DFT results

When jagüéite (Cu$_{2}$Pd$_{3}$Se$_{4}$) is calculated with r2SCAN, the net moment is 0.00 μB per formula unit.
When FeCo$_{2}$In (space group P4/mmm) is calculated with r2SCAN (remark: another spin order may be lower), the net moment is 5.35 μB per formula unit.
We ran r2SCAN on CaLaBC$_{2}$ (space group I4mm) and found that its net moment is 0.00 μB per formula unit.
We ran r2SCAN+U on Fe$_{9}$Ti$_{3}$O$_{16}$ (space group P-1) and found that its net moment is 2.00 μB per formula unit.
We ran r2SCAN on Pd$_{11}$Ag$_{24}$Bi (space group Cm) and found that its net moment is 0.00 μB per formula unit.
We ran r2SCAN on LiNb$_{2}$O$_{4}$H (space group R-3m) and found that its net moment is 0.00 μB per formula unit.
When Cu$_{2}$Co$_{5}$Ni (space group P4/mmm) is calculated with PBEsol (remark: another spin order may be lower), the net moment is 8.53 μB per formula unit.
We ran r2SCAN on CTGS (Ca$_{3}$Ga$_{3}$TaSi$_{2}$O$_{14}$) and found that its net moment is 0.00 μB per formula unit.
We ran r2SCAN on K4PdH4Te (space group I4/mmm) and found that its net moment is 0.00 μB per formula unit.
When Gd3InO (space group Pm-3m) is calculated with r2SCAN, the net moment is 0.00 μB per formula unit.
We ran r2SCAN+rVV10 on Cs$_{2}$Zn$_{3}$TeS$_{3}$ (space group Cm) and found that its net moment is 0.00 μB per formula unit.
When SrCaCuF$_{6}$ (space group P-31c) is calculated with r2SCAN, the net moment is 1.00 μB per formula unit.
We ran PBEsol on MnRu5Ga4 (space group P4/mmm) (remark: other calculations of this phase find no net moment) and found that its net moment is 2.11 μB per formula unit.
When Ba$_{6}$Hf$_{5}$TiO$_{18}$ (space group Cmmm) is calculated with r2SCAN, the net moment is 0.00 μB per formula unit.
When BaMnSi2S6 (space group C2/c) is calculated with r2SCAN, the net moment is 0.00 μB per formula unit.
When Hf2Ir2CoNiAlGa (space group I212121) is calculated with r2SCAN (remark: another spin order may be lower), the net moment is 1.44 μB per formula unit.